First-principles data

When orthorhombic HfZr3Bi4 (Pmmn, no. 59) is calculated with r²SCAN+rVV10, the intraband plasma frequency is 4.04 eV, the root-mean-square Fermi velocity is 5.39 ×10⁵ m/s, the resistivity–mean free path product (ρλ) is 17.6 ×10⁻¹⁶ Ω m², the smallest principal plasma frequency is 2.63 eV, the largest principal plasma frequency is 4.71 eV and the electrical resistivity times electron mean free path (ρ·λ) for transport along the best axis is 13.5 ×10⁻¹⁶ Ω m².
We ran r2SCAN on orthorhombic Pd3Zn5 (Fmmm, no. 69) and found that its intraband plasma frequency is 6.90 eV, its root-mean-square Fermi velocity is 8.50 ×10⁵ m/s, its resistivity–mean free path product (ρλ) is 9.71 ×10⁻¹⁶ Ω m², its smallest principal plasma frequency is 5.89 eV, its largest principal plasma frequency is 8.08 eV and its electrical resistivity times electron mean free path (ρ·λ) for transport along the best axis is 7.49 ×10⁻¹⁶ Ω m².
We ran r2SCAN on monoclinic Ag2Rh3O8 (C2/m, no. 12) and found that its intraband plasma frequency is 1.18 eV, its root-mean-square Fermi velocity is 1.12 ×10⁵ m/s, its resistivity–mean free path product (ρλ) is 43.5 ×10⁻¹⁶ Ω m², its smallest principal plasma frequency is 1.05 eV, its largest principal plasma frequency is 1.33 eV and its electrical resistivity times electron mean free path (ρ·λ) for transport along the best axis is 36.7 ×10⁻¹⁶ Ω m².
We ran r2SCAN on SrLaAgGe (F-43m) and found that its intraband plasma frequency is 2.28 eV, its root-mean-square Fermi velocity is 5.86 ×10⁵ m/s and its resistivity–mean free path product (ρλ) is 59.8 ×10⁻¹⁶ Ω m².